Simulation summary

Formula & Space group & Functional & Remark & Result \\
\hline
rhombohedral Au2 Ir2 Ni1 & #166 & PET-OMat-S (machine-learned potential) & - & elastic constant C44 60.71 GPa; Poisson's ratio (Hill average) 0.352; longitudinal speed of sound in a polycrystal 4.033 km/s; transverse speed of sound in a polycrystal 1.927 km/s; elastic Debye temperature 260.7 K \\
LiRhCo2C & P4/mmm & SevenNet-0 (machine-learned potential) & - & elastic constant C44 22.78 GPa; Poisson's ratio (Hill average) 0.357; longitudinal speed of sound in a polycrystal 5.508 km/s; transverse speed of sound in a polycrystal 2.597 km/s; elastic Debye temperature 388.2 K \\
trigonal Al1 As1 Ga2 P2 & #156 & PET-MAD-S 1.6 (machine-learned potential) & - & elastic constant C44 39.68 GPa; Poisson's ratio (Hill average) 0.246; Vickers hardness (empirical estimate) 6.840 GPa; longitudinal speed of sound in a polycrystal 5.818 km/s; transverse speed of sound in a polycrystal 3.377 km/s; elastic Debye temperature 403.5 K \\
tetragonal Ge2 Hf1 Sb2 Zr1 & #99 & PET-MAD-S 1.6 (machine-learned potential) & - & elastic constant C44 80.79 GPa; Poisson's ratio (Hill average) 0.177; longitudinal speed of sound in a polycrystal 4.675 km/s; transverse speed of sound in a polycrystal 2.928 km/s; elastic Debye temperature 348.0 K \\
rhombohedral Al1 Gd2 Rh3 & #166 & MACE-MPA-0 (machine-learned potential) & - & elastic constant C44 30.86 GPa; Poisson's ratio (Hill average) 0.345; longitudinal speed of sound in a polycrystal 4.356 km/s; transverse speed of sound in a polycrystal 2.122 km/s; elastic Debye temperature 268.7 K \\
rhombohedral Fe1 Pt3 & #166 & MACE-MPA-0 (machine-learned potential) & - & elastic constant C44 55.80 GPa; Poisson's ratio (Hill average) 0.361; longitudinal speed of sound in a polycrystal 4.417 km/s; transverse speed of sound in a polycrystal 2.060 km/s; elastic Debye temperature 280.4 K \\
trigonal Al4 As1 Bi5 Ga2 & #156 & PET-OMAD-S (machine-learned potential) & - & elastic constant C44 19.23 GPa; Poisson's ratio (Hill average) 0.292; longitudinal speed of sound in a polycrystal 3.387 km/s; transverse speed of sound in a polycrystal 1.835 km/s; elastic Debye temperature 195.7 K \\
tetragonal In1 Sb1 Se2 & #123 & PBEsol & - & elastic constant C44 8.68 GPa; Poisson's ratio (Hill average) 0.364; longitudinal speed of sound in a polycrystal 3.642 km/s; transverse speed of sound in a polycrystal 1.684 km/s; elastic Debye temperature 192.4 K \\
Ta2W3V4 & P-3m1 & MACE-MPA-0 (machine-learned potential) & - & elastic constant C44 86.82 GPa; Poisson's ratio (Hill average) 0.387; longitudinal speed of sound in a polycrystal 5.093 km/s; transverse speed of sound in a polycrystal 2.185 km/s; elastic Debye temperature 295.5 K \\
tetragonal Al1 Co2 Cu2 In1 Ti2 & #115 & SevenNet-l3i5 (machine-learned potential) & - & elastic constant C44 52.05 GPa; Poisson's ratio (Hill average) 0.393; longitudinal speed of sound in a polycrystal 5.039 km/s; transverse speed of sound in a polycrystal 2.114 km/s; elastic Debye temperature 297.4 K \\
In7As3Sb4 & R3m & PET-MAD-S 1.6+D3(BJ) (machine-learned potential) & - & elastic constant C44 19.83 GPa; Poisson's ratio (Hill average) 0.304; Vickers hardness (empirical estimate) 3.364 GPa; longitudinal speed of sound in a polycrystal 3.725 km/s; transverse speed of sound in a polycrystal 1.977 km/s; elastic Debye temperature 208.2 K \\
RuRhInSn & F-43m & SOGGA11 & - & elastic constant C44 53.05 GPa; Poisson's ratio (Hill average) 0.367; longitudinal speed of sound in a polycrystal 4.463 km/s; transverse speed of sound in a polycrystal 2.045 km/s; elastic Debye temperature 265.9 K \\
tetragonal Ga4 Mn3 Pd1 Y2 & #115 & PET-OMat-S (machine-learned potential) & - & elastic constant C44 36.88 GPa; Poisson's ratio (Hill average) 0.310; longitudinal speed of sound in a polycrystal 3.713 km/s; transverse speed of sound in a polycrystal 1.950 km/s; elastic Debye temperature 246.4 K \\
hexagonal Cu1 Se1 Tl1 & #194 & PBEsol & doubtful: differences from other cells or methods may come from unequal k-meshes, smearings or other settings & elastic constant C44 18.70 GPa \\
rhombohedral In2 Lu2 N7 Sc3 & #160 & MACE-MPA-0 (machine-learned potential) & - & elastic constant C44 111.6 GPa; Poisson's ratio (Hill average) 0.222; longitudinal speed of sound in a polycrystal 6.683 km/s; transverse speed of sound in a polycrystal 3.997 km/s; elastic Debye temperature 569.5 K \\
rhombohedral Al4 B1 N4 Sb1 & #160 & MACE-MPA-0 (machine-learned potential) & - & elastic constant C44 1.09 GPa; Poisson's ratio (Hill average) 0.409 \\